* MnRuO3(SO4) in P-1: r²SCAN+U+rVV10 unit cell volume 216.8 Å³, number of formula units Z 2, volume per atom 10.84 Å³
* AlB2-type ZrB<sub>2</sub> in P6/mmm, #191: DFT (r2SCAN) unit cell volume (Z = 1) 30.85 Å³
* monoclinic NbRh intermetallic in P2/m, #10: hybrid DFT (HSE06) unit cell volume 92.86 Å³, number of formula units Z 3
* hexagonal rubidium potassium lithium antimonide RbKLiSb in P-6m2, #187: DFT (r2SCAN) unit cell volume (Z = 2) 290.8 Å³
* WMoRhPt in Pmmm: DFT (PBEsol) unit cell volume 58.66 Å³, number of atoms in the cell 4
* orthorhombic hafnium niobium silicide HfNbSi<sub>2</sub> in Cmmm, #65: DFT (PBE) unit cell volume 133.6 Å³, number of atoms in the cell 8
* orthorhombic AsF<sub>3</sub> in Ama2, #40: r²SCAN+rVV10 unit cell volume (Z = 4) 245.0 Å³
* half-Heusler ZrRuSb: r²SCAN+rVV10 unit cell volume (12 atoms) 250.1 Å³, volume per atom 20.84 Å³